Computed values

Within PBE+D3(BJ), TaWS4 in C2/m is found to have a volume of the unit cell (Z = 4) of 434.0 Å³.

Within r2SCAN, Ba4MgTe5 in R-3m is found to have a unit-cell volume (hexagonal axes) of 1204 Å³ and a number of atoms in the cell of 30.